cubic hafnium(IV) nitride [No. 220]; r²SCAN; volume of the conventional unit cell 301.8 Å³; number of formula units Z 4
ZrNi₄Al₈ [No. 139]; r²SCAN; conventional cell volume 362.7 Å³; number of atoms in the cell 26
C₁₅H₉ClN₄O [No. 2]; r2SCAN+rVV10; cell volume V (Z = 2) 648.6 Å³
Ag2CrO4 [Fddd]; r²SCAN; volume of the conventional unit cell (Z = 8) 771.7 Å³; volume per atom 13.78 Å³
GdNbO₄ (gadolinium niobate) [No. 13]; r²SCAN; unit cell volume 151.1 Å³; number of formula units Z 2
CuCo(TeO3)2 [P21/c]; r²SCAN; unit cell volume 242.8 Å³; number of formula units Z 2
Sr₂BiNbO₆ [No. 123]; MACE-MPA-0 (machine-learned potential); volume of the conventional unit cell 155.6 Å³; number of atoms in the cell 10; volume per atom 15.56 Å³
fluorite cadmium fluoride [No. 225]; r²SCAN; unit cell volume 157.8 Å³; number of atoms in the cell 12; volume per atom 13.15 Å³
Ti₂Nb₂NiAl₇ [No. 44]; GGA-PBEsol; cell volume (24 atoms) 364.7 Å³; volume per atom 15.19 Å³
Ga₂O (gallium suboxide) [No. 14]; r²SCAN; conventional cell volume 1148 Å³; number of formula units Z 24
LiV₂O₂(BO₃) [No. 14]; r2SCAN+U; unit cell volume (Z = 4) 335.2 Å³
YCu₂ [No. 74]; r2SCAN+rVV10; conventional cell volume (12 atoms) 208.8 Å³; volume per atom 17.40 Å³
Sc₂SSe₂ [No. 12]; AM05; volume of the conventional unit cell (20 atoms) 449.8 Å³
TaNbCN [R3m]; SevenNet-0 (machine-learned potential); cell volume (hexagonal axes, Z = 3) 134.9 Å³
rock-salt europium monoxide; revPBE+D3; cell volume (Z = 4) 126.6 Å³
Rb₂K₄SeS₂ [No. 164]; HSE; volume of the unit cell (Z = 1) 334.5 Å³
Ti₄HfCN₄ [No. 160]; PET-OMat-S (machine-learned potential); unit cell volume (hexagonal axes, Z = 3) 305.7 Å³; volume per atom 10.19 Å³
ScGaO₃ [No. 155]; GGA-PBEsol; cell volume V (hexagonal axes, Z = 6) 320.4 Å³
SbNbN₂Cl₂ [No. 160]; r2SCAN+rVV10; volume of the unit cell (hexagonal axes, Z = 3) 316.5 Å³
Mg₄La₄CdAg₃In₄ [No. 215]; HSE; conventional cell volume 405.6 Å³; number of atoms in the cell 16; volume per atom 25.35 Å³
Y₃Sc₂Sn₃ [No. 193]; r²SCAN; volume of the unit cell 420.6 Å³; number of atoms in the cell 16
Zn₂SSe [No. 156]; Stillinger-Weber (force field); cell volume 256.3 Å³; number of formula units Z 3; volume per atom 21.36 Å³
tetragonal rutile tin dioxide; B3LYP; conventional cell volume 74.16 Å³; number of atoms in the cell 6
La₃Y₃TaNbSe₁₄ [No. 1]; MACE-MPA-0 (machine-learned potential); cell volume 593.5 Å³; number of formula units Z 1
MgHgO₂ [No. 8]; PET-OMat-S (machine-learned potential); volume of the unit cell 120.3 Å³; number of formula units Z 2; volume per atom 15.04 Å³
CoMn2S3 [P-4m2]; r2SCAN+rVV10; volume of the unit cell 237.4 Å³; number of formula units Z 2
In₂Ga₂P₂SbAs [No. 3]; GGA-PBEsol; unit cell volume 203.1 Å³; number of formula units Z 1
AgTa₃V₂O₁₃ [No. 167]; GGA-PBEsol; unit cell volume (hexagonal axes) 1394 Å³; number of atoms in the cell 114
ordered In₀.₅Al₀.₅Se [No. 15]; WC; unit cell volume (16 atoms) 398.6 Å³
Zn₂InN [No. 63]; GGA-PBE; volume of the unit cell 271.8 Å³; number of formula units Z 4; volume per atom 16.99 Å³
TiMoCoSi2 [Imm2]; r²SCAN; cell volume (10 atoms) 132.4 Å³
RbReCl6 [R-3]; SevenNet-0 (machine-learned potential); volume of the unit cell (hexagonal axes, Z = 3) 727.2 Å³